RhSiTe [Pbca] by HSEsol -> cell volume 879.4 Å³, number of formula units Z 16
KCuMnSe3 [P2_1/m] by r2SCAN meta-GGA -> volume of the conventional unit cell (Z = 2) 279.6 Å³, volume per atom 23.30 Å³
ordered CaBiO2I0.25Br0.75 [Cm] by DFT (PBEsol) -> volume of the conventional unit cell 792.5 Å³, number of atoms in the cell 40
Cr5Ge [P4_2/mmc] by r2SCAN meta-GGA -> unit cell volume (Z = 4) 286.3 Å³
ZrMo2ReS8 [P3m1] by PBE+D3(BJ) -> unit cell volume 219.0 Å³, number of formula units Z 1
Mg2ZrTiO6 [Pmm2] by DFT (PBEsol) -> unit cell volume (10 atoms) 131.3 Å³
NaAg3HfS4 [P-43m] by DFT (PBEsol) -> cell volume (Z = 1) 218.3 Å³
Ti2Ru3P2 [R3m] by DFT (PBEsol) -> cell volume V (hexagonal axes) 292.1 Å³, number of atoms in the cell 21
NiTi7V7O24(PO4) [P1] by r2SCAN+U -> unit cell volume 497.2 Å³, number of atoms in the cell 44, volume per atom 11.30 Å³
Ca2Pt6Si [C2/m] by r2SCAN meta-GGA -> volume of the conventional unit cell 317.2 Å³, number of formula units Z 2, volume per atom 17.62 Å³
AgBTe2 [C2/m] by r2SCAN+D3(BJ) -> unit-cell volume 386.1 Å³, number of formula units Z 4
TiNbW2Al12 [Pmmm] by HSE06 hybrid DFT -> cell volume V (Z = 1) 243.1 Å³, volume per atom 15.19 Å³
ReMoO6 [P4/mmm] by MACE-MPA-0 (machine-learned potential) (remark: doubtful: the cells may differ in a second way, such as a distortion that only some of them made, so their differences needn't come from the stated change) -> unit cell volume (Z = 1) 111.7 Å³
LiBiBr6 [R-3] by PET-MAD-S 1.6 (machine-learned potential) -> cell volume (hexagonal axes, 24 atoms) 720.2 Å³
SrLa2HfO6 [R3] by r2SCAN meta-GGA -> volume of the conventional unit cell (hexagonal axes, Z = 3) 476.6 Å³
germanium disulfide [P4_2/nmc] by DFT-LDA -> cell volume (Z = 2) 123.2 Å³